First-principles data

ordered In$_{0.6}$Ga$_{0.2}$Al$_{0.2}$P (R3m, rhombohedral) by vdW-DF3-opt2 -> average electron effective mass 0.08 m_0
C10H16CuIN4S2 (C2/c) by r²SCAN+rVV10 -> average electron effective mass 3.20 m_0
Ca2AlNbO6 (C2/m) by r2SCAN -> average electron effective mass 1.19 m_0
C$_{20}$H$_{20}$S$_{2}$ (P$\bar{1}$, triclinic) by r²SCAN+rVV10 -> average electron effective mass 5.40 m_0